Calculated properties

| Compound | Symmetry | Case | Method | Lowest empty d level relative to the conduction band minimum (G0W0 on top of r²SCAN+U) [eV] |
|---|---|---|---|---|
| AgNi2TeO6 | P1 | start: r²SCAN+U | spin-polarised G0W0 from r2SCAN+U | 0.00 |